First-principles data

YAg(CO3)2 [C2/c] by r²SCAN => effective mass of holes at 13° to the c-axis 13 m₀, hole effective mass at 13° from the a* axis 22 m₀, b-axis hole effective mass 31 m₀